First-principles data

Q: What does r2SCAN give for Ni5Ag3 (Cmmm)?
A: The unit-cell volume is 208.0 Å³, the number of formula units Z is 2 and the volume per atom is 13.00 Å³.

Task: estimate the PET-OMat-S (machine-learned potential) result for ZrSiSb2 (Amm2).
Answer: unit-cell volume 180.1 Å³ and number of formula units Z 2

Q: What does rev-vdW-DF2 give for Ge2BiSb3Te8 (Pm)?
A: The unit cell volume (Z = 1) is 442.3 Å³ and the volume per atom is 31.59 Å³.

Q: What does PET-OMat-S (machine-learned potential) give for KRb2TlCl6 (R-3)?
A: The unit-cell volume (hexagonal axes) is 1037 Å³ and the number of atoms in the cell is 30.

Task: estimate the OFR2 result for Pt2CuAl (P4/mmm).
Answer: unit cell volume (4 atoms) 54.51 Å³ and volume per atom 13.63 Å³

Q: What does r2SCAN give for CuAuF4 (P-1)?
A: The unit cell volume is 167.6 Å³ and the number of formula units Z is 2.

Task: estimate the PBEsol result for PtCu5Zn6 (Immm).
Answer: conventional cell volume (Z = 2) 303.6 Å³

Task: estimate the rVV10 result for BiSBr (P21/m).
Answer: volume of the conventional unit cell 184.3 Å³ and number of atoms in the cell 6

Q: What does LDA give for Al2PAs (Pmn21)?
A: The cell volume is 169.3 Å³, the number of atoms in the cell is 8 and the volume per atom is 21.17 Å³.

Task: estimate the EAM (force field) result for Ag10Cu3Au (Pm).
Answer: unit cell volume (14 atoms) 225.7 Å³

Task: estimate the r2SCAN result for In3AlP2N2 (Amm2).
Answer: unit cell volume 300.0 Å³ and number of atoms in the cell 16

Q: What does r2SCAN give for Ag3Cu3Sn2 (Pm)?
A: The unit cell volume (8 atoms) is 133.0 Å³.

Task: estimate the r2SCAN result for Zr6GeBi2 (P-62m).
Answer: volume of the unit cell 204.2 Å³ and number of atoms in the cell 9

Q: What does MACE-MPA-0 (machine-learned potential) give for Sr2Ag (Pnnm)?
A: The unit cell volume is 265.4 Å³ and the number of atoms in the cell is 6.

Q: What does PET-MAD-S 1.6 (machine-learned potential) give for Ba2WInO6 (Fm-3m)?
A: The unit-cell volume (40 atoms) is 562.2 Å³.

Task: estimate the PBEsol result for NaAuS3 (C2/c).
Answer: unit cell volume 457.1 Å³ and number of atoms in the cell 20

Q: What does r2SCAN give for Nb3S4 (P63/m)?
A: The conventional cell volume (Z = 2) is 272.9 Å³ and the volume per atom is 19.49 Å³.

Task: estimate the r2SCAN+SOC result for PtSi (C2/m).
Answer: unit cell volume (Z = 8) 251.5 Å³

Task: estimate the r2SCAN result for Zn4InGaO7 (P63/mmc).
Answer: cell volume 305.8 Å³ and number of atoms in the cell 26

Task: estimate the TPSSh result for CsHgInCl6 (P312).
Answer: unit cell volume (9 atoms) 320.1 Å³ and volume per atom 35.57 Å³

Task: estimate the rev-vdW-DF2 result for Mo3SnTe8 (P-6m2).
Answer: unit cell volume (12 atoms) 317.1 Å³

Q: What does r2SCAN give for KSrBr3 (Cmcm)?
A: The unit cell volume (20 atoms) is 710.9 Å³.

Task: estimate the PBE result for TaVN2 (P-3m1).
Answer: unit cell volume (4 atoms) 39.56 Å³

Q: What does PBEsol give for Ca2NH (P-3m1)?
A: The unit-cell volume is 63.18 Å³ and the number of formula units Z is 1.